Calculated properties

crystal & symmetry & method & other spins edge below the valence band top [eV] & other spins edge above the conduction band bottom [eV] \\
\hline
CoFe2PaO6 & Pc & r²SCAN+U & 0.87 & 0.47 \\
Mn3Fe2O8 & C2/m & r²SCAN+U & 0.96 & 0.53 \\
PbEu2I6 & R-3m & r²SCAN+rVV10 & 2.37 & 0.00 \\
Ca(VO)2(PO4)2·4H2O & P1 & r²SCAN+U & 1.48 & 0.75 \\
La4Ir6O19 & I23 & r²SCAN & 0.05 & 0.01 \\
KBaMnCl5 & C2/c & r²SCAN+U+rVV10 & 0.47 & 0.32 \\
TlInNpCl6 & P42nm & r²SCAN+U & 0.31 & 0.72 \\
BaCe2Si2S8 & Cc & r²SCAN+rVV10 & 1.20 & 0.77 \\
Bi2NiMnO6 & C2/c & r²SCAN+U & 0.08 & 1.20 \\